DFT results

1. BeHg3S4 [P-43m, cubic], pressure: 1 GPa: rMGGAC strong optical absorption onset E_onset at 10 μm⁻¹ 2.937 eV, power reflection coefficient at 589 nm 21.76 %, 589 nm refractive index 2.726, extinction coefficient at 589 nm 0.232, 193 nm refractive index 2.242, extinction coefficient at 193 nm 1.404
2. C12H34Gd2N2O26P4 [P-1]: hybrid DFT (HSE06) calculated Eg^dir 5.57 eV
3. a-Al0.8Nd0.2O1.5/4H-SiC interface: r2SCAN with hybrid band edges (remark: a learned potential made the glass; 4f levels left out) VBO (semiconductor relative to the insulator) 2.684 eV
4. I41/amd YSi2(001) on Fd-3m LaPt2(100): r2SCAN+rVV10 work of separation 3.35 J/m2, smallest cross-interface atomic separation 2.37 Å, ΔΦ (film relative to the substrate) 0.54 eV
5. Al7P2As3Sb2 [Cm]: PET-OMat-S (machine-learned potential) B0 64 GPa
6. Co3Ga2 [P4/mmm, tetragonal]: optPBE-vdW E_f -0.16 eV/atom
7. zinc-blende CoN: DFT (r2SCAN) lattice parameter a 4.214 Å, D_calc 6.473 g/cm³, mean nearest-neighbour distance 1.825 Å, minimum first-shell distance around N 1.825 Å, longest center-to-vertex distance in the N coordination polyhedron 1.825 Å; vs experiment: a = 4.297 Å (zincblende)
8. Pb2LaF11 [Ibam, orthorhombic]: DFT (r2SCAN) number of 4f electrons per lanthanum atom in filled states 0.2, centre of gravity of the occupied La 4f states with respect to the top of the valence band -1.46 eV, number of 2p electrons per fluorine atom in filled states 5.5, centre of gravity of the occupied F 2p states with respect to the top of the valence band -1.38 eV